First-principles data

crystal & space group & case & theory & mean phonon thermal conductivity at 300 K calculated with the r2SCAN functional [W/mK] & r2SCAN BTE phonon thermal conductivity κ$_{ph}$ in the direction of poorest heat conduction at 300 K [W/mK] & ratio of maximum to minimum directional lattice thermal conductivity at 300 K from the Boltzmann transport equation with the r2SCAN functional & mean relative phonon linewidth at 300 K (BTE, r2SCAN) [%] & off-diagonal fraction κ$_{OD}$/κ$_{L}$ at 300 K (BTE, r2SCAN) [%] \\
\hline
AlGePN$_{4}$ & I2$_{1}$2$_{1}$2$_{1}$ & temperature: 300 & Boltzmann equation in r2SCAN & 72.1 & 64.38 & 1.19 & 0.29 & 0.25 \\
Cs2CuVTe3S & P-1 & temperature: 300 & Boltzmann equation in r2SCAN & 0.30 & 0.16 & 3.22 & 5.75 & 30.00 \\